First-principles data

1. K2Li2HfSe4 [C2/m, monoclinic]: rev-vdW-DF2 volume of the unit cell (18 atoms) 434.9 Å³, volume per atom 24.16 Å³
2. In7As2P5 [R3m, rhombohedral]: GGA-PBEsol volume of the unit cell (hexagonal axes, 42 atoms) 1099 Å³